Computed values

According to r2SCAN with HSE06 band edges, the Mg$_{Al}$ defect in AlVO$_{4}$ (P$\bar{1}$, No. 2) (crystallographic site 2i, (x, y, z) = (0.46, 0.38, 0.71)) (remark: further charges may be stable) has a transition level above valence band (0/-1) of 1.16 eV and a transition level below conduction band (0/-1) of 3.55 eV. At the r2SCAN with HSE06 band edges level, the Cl$_{O}$ defect in Ag$_{2}$SiO$_{3}$ (P2$_{1}$2$_{1}$2$_{1}$, No. 19) (Wyckoff site 4a, x = 0.1, y = 0.94, z = 0.96) shows a transition level above valence band (+1/0) of 1.93 eV and a transition level below conduction band (+1/0) of 0.09 eV. At the HSE level, the N$_{S}$ defect in Cd$_{4}$OS$_{3}$ (Pmn2$_{1}$, No. 31) (4b (0.25, 0.33, 0.11)) shows a transition level above valence band (0/-1) of 0.90 eV and a transition level below conduction band (0/-1) of 0.87 eV. According to r2SCAN with HSE06 band edges, the Li$_{Mg}$ defect in α-MgAgSb has a transition level above valence band (0/-1) of 0.00 eV and a transition level below conduction band (0/-1) of 0.29 eV. At the r2SCAN with HSE06 band edges level, the O$_{i}$ defect in La$_{2}$Zr$_{2}$O$_{7}$ (Fd$\bar{3}$m, No. 227) shows a transition level above valence band (0/-2) of 1.24 eV and a transition level below conduction band (0/-2) of 4.37 eV. According to HSE, interstitial Si in B-Ta2O5 (C2/c) has a transition level above valence band (+4/+3) of 3.92 eV and a transition level below conduction band (+4/+3) of 0.79 eV. According to PBE0, the In$_{Hf}$–Mg$_{Hf}$ pair in monoclinic HfO$_{2}$ (P2$_{1}$/c, No. 14) (remark: the host may rearrange around In_Hf–Mg_Hf(+2); the host may rearrange around In_Hf–Mg_Hf(+1)) has a transition level above valence band (+2/+1) of 0.65 eV. At the r2SCAN+rVV10 with HSE06 band edges level, the Cs$_{Tb}$ defect in CsTbZnSe$_{3}$ (Cmcm, No. 63) (remark: further charges may be stable; 4f levels left out) shows a transition level above valence band (-1/-2) of 1.20 eV and a transition level below conduction band (-1/-2) of 1.78 eV. At the r2SCAN with HSE06 band edges level, the V$_{O}$ defect in Ag$_{2}$CdO$_{4}$ (I4$_{1}$/a, No. 88) shows a transition level above valence band (+2/+1) of 0.64 eV, a transition level below conduction band (+2/+1) of 1.51 eV, a transition level above valence band (+1/0) of 1.11 eV, a transition level below conduction band (+1/0) of 1.04 eV, a transition level above valence band (0/-1) of 2.00 eV and a transition level below conduction band (0/-1) of 0.15 eV. At the DD-RSH-CAM level, the Cl$_{O}$ defect in Pd(NO$_{3}$)$_{2}$ (P2$_{1}$/c, No. 14) (reduced coordinates (0.03, 0.19, 0.21), position 4e) shows a transition level above valence band (+1/0) of 2.09 eV, a transition level below conduction band (+1/0) of 3.91 eV, a transition level above valence band (0/-1) of 3.55 eV and a transition level below conduction band (0/-1) of 2.46 eV. At the HSE level, the V$_{As}$ defect in MgSiAsP (Cc, No. 9) shows a transition level above valence band (+3/+2) of 0.24 eV, a transition level below conduction band (+3/+2) of 1.62 eV, a transition level above valence band (+2/+1) of 0.30 eV, a transition level below conduction band (+2/+1) of 1.57 eV, a transition level above valence band (+1/0) of 0.89 eV and a transition level below conduction band (+1/0) of 0.98 eV. According to HSE, V on Be's site in wurtzite BeO (P63mc) has a transition level above valence band (0/-1) of 7.46 eV, a transition level below conduction band (0/-1) of 2.11 eV, a transition level above valence band (-1/-2) of 9.07 eV, a transition level below conduction band (-1/-2) of 0.51 eV, a transition level above valence band (-2/-3) of 9.08 eV and a transition level below conduction band (-2/-3) of 0.49 eV. At the r2SCAN with HSE06 band edges level, Ce on Zn's site in BeZnSi2P4 (I-4) shows a transition level above valence band (+2/+1) of 0.11 eV, a transition level below conduction band (+2/+1) of 1.86 eV, a transition level above valence band (+1/0) of 1.74 eV and a transition level below conduction band (+1/0) of 0.23 eV. At the HSE level, the Li$_{Sr}$ defect in SrCuScSe$_{2}$S (Cmcm, No. 63) shows a transition level above valence band (0/-1) of 0.02 eV and a transition level below conduction band (0/-1) of 1.59 eV. At the r2SCAN with HSE06 band edges level, the Er$_{Li}$ defect in LiZn(CO$_{3}$)(OH) (Pmn2$_{1}$, No. 31) (remark: further charges may be stable; 4f levels left out) shows a transition level above valence band (+2/+1) of 4.18 eV, a transition level below conduction band (+2/+1) of 1.74 eV, a transition level above valence band (+1/0) of 4.28 eV and a transition level below conduction band (+1/0) of 1.64 eV. According to r2SCAN with HSE06 band edges, the Hf$_{Cu}$ defect in Cu$_{2}$HfTe$_{2}$Se (C2/m, No. 12) (crystallographic site 4i, (x, y, z) = (0.05, 0, 0.16)) has a transition level above valence band (+2/+1) of 0.12 eV, a transition level below conduction band (+2/+1) of 0.76 eV, a transition level above valence band (+1/0) of 0.63 eV and a transition level below conduction band (+1/0) of 0.26 eV.